With r2SCAN with HSE06 band edges, we obtain for a selenium self-interstitial in defect chalcopyrite ZnAl2Se4 a zero-phonon line (ZPL) for electron capture at q = +1 of 2.40 eV, a reorganization energy for electron capture by the q = +1 defect of 0.75 eV, an average phonon energy ⟨ħω⟩ for electron trapping at a defect of charge +1 of 22 meV, a lower limit of the Huang-Rhys parameter for electron capture at q = +1 of 34.4, a classical barrier for electron capture by multiphonon emission at a center of charge +1 of 0.91 eV and a free-to-bound emission peak (radiative electron capture, initial q = +1) of 1.65 eV. Calculations on a silicon atom occupying an antimony lattice site in Mg2InSbN4 (space group Pmn2_1, No. 31) with r2SCAN with HSE06 band edges yield a zero-phonon line (ZPL) for electron capture at q = 0 of 1.19 eV, a reorganization energy for electron capture by the q = 0 defect of 0.52 eV, an average phonon energy ⟨ħω⟩ for electron trapping at a defect of charge 0 of 67 meV, a lower limit of the Huang-Rhys parameter for electron capture at q = 0 of 7.8, a classical barrier for electron capture by multiphonon emission at a center of charge 0 of 0.22 eV and a free-to-bound emission peak (radiative electron capture, initial q = 0) of 0.67 eV.